ZrLiNaF6 [P312] by HSE (remark: doubtful: it includes the strain energy of another functional's geometry) -> energy of mixing from Na2ZrF6 and Li2ZrF6 in the P-31m structure 14.33 meV/atom